Computed values

triclinic Al2 Ge4 La2 Sr1 in P1 (ordered variant in P1) was studied in PET-MAD-S 1.6 (machine-learned potential), where its volume per atom equals 23.7 Å³/atom.
Within DFT (PBEsol), the (0001) trigonal Cr1 Mo2 surface in P-3m1 (7.9-Å-thick slab) is found to have a surface formation energy of 3.33 J/m2.